{"compound": "MgO", "space_group": "Pm-3m", "method": "hybrid DFT (HSE06)", "remark": "or more", "HSE06 minimum direct CB1–CB2 splitting near the CBM [eV]": 3, "min[E_CB2(k) − E_CB1(k)] for k near the CBM (HSE06, up to 5 eV) [eV]": 5.00}